Computed values

Formula	Space group	Functional	Result
tetragonal NiCoRhO4	P4122, No. 91	r²SCAN+U	Ni 3d orbital occupancy per atom 8.2; occupied Ni 3d band center relative to the Fermi level -3.14 eV; Co 3d orbital occupancy per atom 7.1; occupied Co 3d band center relative to the Fermi level -3.39 eV; Rh 4d orbital occupancy per atom 7.1; occupied Rh 4d band center relative to the Fermi level -2.95 eV
CeIn3Cl6	P21/c	r²SCAN+U	Cl 3p orbital occupancy per atom 5.4; Cl 3p-band center vs. VBM (occupied states) -3.10 eV
rhombohedral Cs3La3CeS8	R-3m, No. 166	r²SCAN+rVV10	Cs 5p orbital occupancy per atom 6.0; Cs 5p-band center vs. VBM (occupied states) -7.44 eV; La 5d orbital occupancy per atom 1.7; La 4f orbital occupancy per atom 0.2; La 4f-band center vs. VBM (occupied states) -0.54 eV; Ce 5d orbital occupancy per atom 2.1
orthorhombic Sc3Pd4Al4	Immm, No. 71	DFT-r2SCAN	Sc 3d orbital occupancy per atom 1.7; occupied Sc 3d band center relative to the Fermi level -1.98 eV; Pd 4d orbital occupancy per atom 9.3; occupied Pd 4d band center relative to the Fermi level -3.84 eV; Al 3p orbital occupancy per atom 2.4; occupied Al 3p band center relative to the Fermi level -3.10 eV